Computed values

compound; space group; theory; result
Ni8In2As; P4/mmm; r²SCAN; "unscreened Drude plasma frequency ħω_p 2.86 eV; lowest plasmon frequency 14.66 eV; plasmonic FOM (−Re ε/Im ε) at 633 nm 0.62; solar absorptance at zero transmittance 35 %; T_vis of a 10 nm film 29 %; hyperbolic spectral bandwidth Δ(ħω) 0.00 eV"
Mg7Ga; I4/mmm; r²SCAN; "unscreened Drude plasma frequency ħω_p 7.04 eV; minimum unscreened plasma energy over polarizations 6.39 eV; lowest plasmon frequency 11.53 eV; plasmonic FOM (−Re ε/Im ε) at 633 nm 2.5; solar absorptance at zero transmittance 12 %; T_vis of a 10 nm film 21 %"
Sr2NiFeO6; Fm-3m; r²SCAN+U; "unscreened Drude plasma frequency ħω_p 3.60 eV; lowest plasmon frequency 4.19 eV; width of the transparency window above the plasmon 0.00 eV; solar absorptance at zero transmittance 59 %; T_vis of a 10 nm film 60 %; interband ε2 averaged over 800–2500 nm 8.2"
La3SnO; Cmmm; r²SCAN+rVV10; "unscreened Drude plasma frequency ħω_p 2.92 eV; minimum unscreened plasma energy over polarizations 2.45 eV; lowest plasmon frequency 8.85 eV; plasmonic FOM (−Re ε/Im ε) at 633 nm 0.04; solar absorptance at zero transmittance 45 %; T_vis of a 10 nm film 31 %"
Mg2RhAl6; P-3m1; r²SCAN; "unscreened Drude plasma frequency ħω_p 4.84 eV; minimum unscreened plasma energy over polarizations 4.28 eV; lowest plasmon frequency 15.35 eV; plasmonic FOM (−Re ε/Im ε) at 633 nm 0.26; solar absorptance at zero transmittance 33 %; T_vis of a 10 nm film 16 %"
BaCa2Zn3; P4/mmm; r²SCAN; "unscreened Drude plasma frequency ħω_p 4.68 eV; minimum unscreened plasma energy over polarizations 3.70 eV; lowest plasmon frequency 9.18 eV; plasmonic FOM (−Re ε/Im ε) at 633 nm 0.88; solar absorptance at zero transmittance 32 %; T_vis of a 10 nm film 43 %"
YAg6Al4; P-6m2; r²SCAN; "unscreened Drude plasma frequency ħω_p 5.39 eV; minimum unscreened plasma energy over polarizations 5.05 eV; lowest plasmon frequency 11.03 eV; plasmonic FOM (−Re ε/Im ε) at 633 nm 0.36; solar absorptance at zero transmittance 33 %; T_vis of a 10 nm film 25 %"
Fe3PdN; Pm-3m; r²SCAN; "unscreened Drude plasma frequency ħω_p 3.44 eV; solar absorptance at zero transmittance 48 %; T_vis of a 10 nm film 26 %; interband ε2 averaged over 800–2500 nm 29"
MnSbS2; R-3m; r²SCAN; "unscreened Drude plasma frequency ħω_p 5.16 eV; minimum unscreened plasma energy over polarizations 3.88 eV; lowest plasmon frequency 19.39 eV; plasmonic FOM (−Re ε/Im ε) at 633 nm 0.20; solar absorptance at zero transmittance 41 %; T_vis of a 10 nm film 39 %"
LaPd5Ga7; Imm2; r²SCAN; "unscreened Drude plasma frequency ħω_p 3.14 eV; minimum unscreened plasma energy over polarizations 2.29 eV; lowest plasmon frequency 13.83 eV; plasmonic FOM (−Re ε/Im ε) at 633 nm 0.32; solar absorptance at zero transmittance 38 %; T_vis of a 10 nm film 26 %"
Th2RhB10; Pbam; r²SCAN; "unscreened Drude plasma frequency ħω_p 3.47 eV; minimum unscreened plasma energy over polarizations 2.79 eV; lowest plasmon frequency 18.01 eV; solar absorptance at zero transmittance 51 %; T_vis of a 10 nm film 43 %; hyperbolic spectral bandwidth Δ(ħω) 0.00 eV"
La2Ni3AlSi4; P-4m2; r²SCAN; "unscreened Drude plasma frequency ħω_p 4.21 eV; minimum unscreened plasma energy over polarizations 2.22 eV; lowest plasmon frequency 15.49 eV; solar absorptance at zero transmittance 47 %; T_vis of a 10 nm film 29 %; hyperbolic spectral bandwidth Δ(ħω) 0.00 eV"